Simulation summary

| Compound | Symmetry | Functional | Result |
|---|---|---|---|
| CsCa2Cl5 | Cmmm | r²SCAN+rVV10 | cell volume V (Z = 2) 480.2 Å³ |
| V2NbBC2 | P3m1 | r²SCAN | cell volume V (6 atoms) 60.03 Å³ |
| Ta2NbVO10 | Pm, monoclinic | PBEsol | cell volume V 184.6 Å³; number of formula units Z 1 |
| In2Al3As5 | R-3m, rhombohedral | MACE-MPA-0 (machine-learned potential) | cell volume V (hexagonal axes) 612.4 Å³; number of formula units Z 3 |
| NaLi2Be2H7 | I4/mmm, tetragonal | r²SCAN | cell volume V 172.6 Å³; number of atoms in the cell 24 |
| Ti2Ni2Al | P4/mbm, tetragonal | r²SCAN | cell volume V (Z = 2) 137.8 Å³ |
| ZrRuTe | F-43m, cubic | LDA | cell volume V 239.7 Å³; number of formula units Z 4 |
| Cd2Zn4S3Te3 | Cm, monoclinic | PBE | cell volume V 636.4 Å³; number of atoms in the cell 24 |